DFT results

Calculations on BC8 C with MS2 (remark: doubtful: it includes the strain energy of another functional's geometry) yield an energy relative to the C2/m phase of 526.0 meV per atom.